AgFeF$_{5}$ (C2/c, monoclinic) | r²SCAN+U | largest atom-resolved magnetic moment: 4.01 μ_B | magnetization: 0.00 T | FM stabilisation energy against the most favourable competing order: -22 meV per magnetic atom
Fe3Ni3H2 (Cmmm) | DFT (r2SCAN) | largest atom-resolved magnetic moment: 3.10 μ_B | magnetization: 1.67 T | magnitude of the spin polarization at the Fermi level: 46 % | FM stabilisation energy against the most favourable competing order: 82 meV per magnetic atom
Sr2TiVO6 (Fm-3m) | DFT (r2SCAN) | largest atom-resolved magnetic moment: 0.73 μ_B | magnetization: 0.10 T | magnitude of the spin polarization at the Fermi level: 100 % | FM stabilisation energy against the most favourable competing order: 31 meV per magnetic atom
CuMnVO5 (C2/c) | DFT (r2SCAN) | largest atom-resolved magnetic moment: 3.04 μ_B | magnetization: 0.00 T | FM stabilisation energy against the most favourable competing order: -19 meV per magnetic atom
W$_{2}$MoO$_{2}$Br$_{11}$ (P1, triclinic) | r²SCAN+rVV10 (remark: the magnetic order is undecided) | largest atom-resolved magnetic moment: 1.98 μ_B | magnetization: 0.00 T | FM stabilisation energy against the most favourable competing order: -148 meV per magnetic atom
Ba$_{2}$Mn$_{2}$CuGaP$_{4}$ (P4$_{2}$/nmc, tetragonal) | DFT (r2SCAN) | largest atom-resolved magnetic moment: 3.66 μ_B | magnetization: 0.00 T | magnitude of the spin polarization at the Fermi level: 0.0 % | FM stabilisation energy against the most favourable competing order: -505 meV per magnetic atom
Cr3F8 (P-1) | hybrid DFT (HSE06) | largest atom-resolved magnetic moment: 3.05 μ_B | magnetization: 0.29 T | FM stabilisation energy against the most favourable competing order: -11 meV per magnetic atom
NH$_{4}$FeS$_{2}$ (C2/c, monoclinic) | r²SCAN+rVV10 | largest atom-resolved magnetic moment: 3.24 μ_B | magnetization: 0.00 T | FM stabilisation energy against the most favourable competing order: -556 meV per magnetic atom
Mn$_{6}$FeAlSi$_{2}$ (I4/m, tetragonal) | DFT (r2SCAN) | largest atom-resolved magnetic moment: 3.34 μ_B | magnetization: 0.40 T | magnitude of the spin polarization at the Fermi level: 62 % | FM stabilisation energy against the most favourable competing order: -147 meV per magnetic atom
CoH2 (Fm-3m) | DFT (r2SCAN) | largest atom-resolved magnetic moment: 1.32 μ_B | magnetization: 0.00 T | magnitude of the spin polarization at the Fermi level: 0.0 % | FM stabilisation energy against the most favourable competing order: -73 meV per magnetic atom
K$_{2}$Cu$_{3}$Mn$_{3}$O$_{12}$ (P2, monoclinic) | r²SCAN+U (remark: the magnetic order is undecided) | largest atom-resolved magnetic moment: 2.66 μ_B | magnetization: 0.17 T
Mo$_{4}$CoSiB$_{2}$ (I4/mcm, tetragonal) | DFT (r2SCAN) | largest atom-resolved magnetic moment: 1.61 μ_B | magnetization: 0.28 T | magnitude of the spin polarization at the Fermi level: 19 % | FM stabilisation energy against the most favourable competing order: 21.1 meV per magnetic atom
Ba$_{3}$Co$_{2}$FeO$_{8}$ (P2$_{1}$/m, monoclinic) | r²SCAN+U | largest atom-resolved magnetic moment: 3.84 μ_B | magnetization: 0.00 T | FM stabilisation energy against the most favourable competing order: -170 meV per magnetic atom
kroehnkite Na$_{2}$Cu(SO$_{4}$)$_{2}$·2H$_{2}$O | DFT (r2SCAN) (remark: the magnetic order is undecided) | largest atom-resolved magnetic moment: 0.73 μ_B | magnetization: 0.06 T | FM stabilisation energy against the most favourable competing order: 0.0 meV per magnetic atom
W$_{2}$I$_{3}$Cl$_{3}$ (P$\bar{6}$2m, hexagonal) | r²SCAN+U+rVV10 | largest atom-resolved magnetic moment: 1.86 μ_B | magnetization: 0.00 T
CaGd$_{2}$O$_{4}$ (Cmcm, orthorhombic) | DFT (r2SCAN) | largest atom-resolved magnetic moment: 6.83 μ_B | magnetization: 0.00 T | FM stabilisation energy against the most favourable competing order: -3 meV per magnetic atom